C<sub>16</sub>H<sub>13</sub>N<sub>3</sub>S (space group No. 2) / r²SCAN+rVV10 / electron effective mass at 12° from [11−1]: 2.6 m_e / electron effective mass at 6° from [1−1−1]: 7.5 m_e / electron effective mass at 16° from [101]: 13 m_e
Na2AlCrF8 (space group Cmmm) / r²SCAN+U / conduction-band effective mass along c: 2.1 m_e
Tl<sub>2</sub>PtBrCl<sub>5</sub> (space group No. 107) / r²SCAN+rVV10 / electron eff. mass (ab plane): 0.67 m_e / conduction-band effective mass along c: 0.51 m_e
Ba<sub>3</sub>CuNb<sub>2</sub>O<sub>9</sub> (space group No. 12) / DFT (r2SCAN) / electron m* (∥ b): 2.2 m_e / electron effective mass at 21° from [10−1]: 3.0 m_e / electron effective mass at 2° from [101]: 18 m_e
BaGdAuSe<sub>2</sub>S (space group No. 63) / r²SCAN+rVV10 / electron effective mass along [100]: 0.60 m_e / conduction-band effective mass along c: 1.2 m_e / electron m* (∥ b): 1.2 m_e
zero-dimensional perovskite Cs<sub>4</sub>SnBr<sub>6</sub> / r²SCAN+rVV10 / electron eff. mass (ab plane): 1.3 m_e / conduction-band effective mass along c: 1.5 m_e
CsRb2Ag3P2 (space group R-3m) / r²SCAN+rVV10 / electron eff. mass (ab plane): 0.30 m_e / conduction-band effective mass along c: 0.56 m_e
Mo(S<sub>2</sub>O<sub>5</sub>)(SO<sub>4</sub>) (space group No. 9) / r²SCAN+U / effective electron mass at 9° to the a* axis: 2.1 m_e / effective electron mass at 9° to the c direction: 12 m_e / electron m* (∥ b): 15 m_e
NaCdF<sub>4</sub> (space group No. 14) / DFT (r2SCAN) / effective electron mass at 5° to the c direction: 1.9 m_e / electron m* (∥ b): 5.1 m_e / effective electron mass at 5° to the a* axis: 13 m_e
12R-Cs<sub>2</sub>NaAlF<sub>6</sub> / DFT (r2SCAN) / electron eff. mass (ab plane): 0.49 m_e / conduction-band effective mass along c: 0.47 m_e
Na<sub>3</sub>Y<sub>2</sub>(BO<sub>3</sub>)<sub>3</sub> (space group No. 38) / DFT (r2SCAN) / conduction-band effective mass along c: 0.52 m_e / electron effective mass along [100]: 0.53 m_e / electron m* (∥ b): 0.66 m_e
C3H5CdNO2S (space group P212121) / r²SCAN+rVV10 / electron effective mass along [100]: 0.57 m_e / electron m* (∥ b): 1.9 m_e / conduction-band effective mass along c: 2.6 m_e
C<sub>14</sub>H<sub>8</sub>Cd<sub>3</sub>N<sub>10</sub>S<sub>6</sub> (space group No. 2) / r²SCAN+rVV10 / electron mass 14° off the a-axis: 19 m_e / electron effective mass m* along a direction tilted 5° from the reciprocal axis b*: 28 m_e
GdPoAt (space group Pmmn) / r²SCAN+rVV10 / electron m* (∥ b): 0.84 m_e / electron effective mass along [100]: 1.2 m_e / conduction-band effective mass along c: 1.9 m_e
La<sub>2</sub>H<sub>4</sub>S (space group No. 166) / DFT (r2SCAN) / electron eff. mass (ab plane): 3.8 m_e / conduction-band effective mass along c: 0.45 m_e
NaScVBr<sub>6</sub> (space group No. 163) / r²SCAN+U+rVV10 / electron eff. mass (ab plane): 6.5 m_e / conduction-band effective mass along c: 43 m_e
Li<sub>2</sub>PbF<sub>6</sub> (space group No. 162) / DFT (r2SCAN) / electron eff. mass (ab plane): 0.96 m_e / conduction-band effective mass along c: 0.89 m_e
AmBrCl (space group No. 62) / r²SCAN+rVV10 / electron effective mass along [100]: 0.58 m_e / conduction-band effective mass along c: 0.59 m_e / electron m* (∥ b): 0.64 m_e
Ga4GeSb2Te (space group I-42m) / r²SCAN+rVV10 / electron eff. mass (ab plane): 0.12 m_e / conduction-band effective mass along c: 0.14 m_e
Ca<sub>6</sub>Br<sub>5</sub>Cl<sub>7</sub> (space group No. 38) / r²SCAN+rVV10 / electron effective mass along [100]: 0.62 m_e / conduction-band effective mass along c: 0.75 m_e / electron m* (∥ b): 1.5 m_e
K<sub>3</sub>PuSi<sub>2</sub>O<sub>7</sub> (space group No. 63) / DFT (r2SCAN) / electron effective mass along [100]: 1.1 m_e / electron m* (∥ b): 1.4 m_e / conduction-band effective mass along c: 1.6 m_e
CdSnVF<sub>6</sub> (space group No. 163) / r²SCAN+U / electron eff. mass (ab plane): 0.75 m_e / conduction-band effective mass along c: 0.67 m_e
C<sub>4</sub>H<sub>4</sub>N<sub>4</sub>Cl<sub>2</sub> (space group No. 14) / r²SCAN+rVV10 / out-of-plane (⊥ ab) electron effective mass m*: 1.3 m_e / electron effective mass along [100]: 4.0 m_e
KAc<sub>2</sub>NbO<sub>6</sub> (space group No. 12) / DFT (r2SCAN) / electron m* (∥ b): 1.1 m_e / electron effective mass at 3° from [10−1]: 2.8 m_e / electron effective mass at 18° from [101]: 8.2 m_e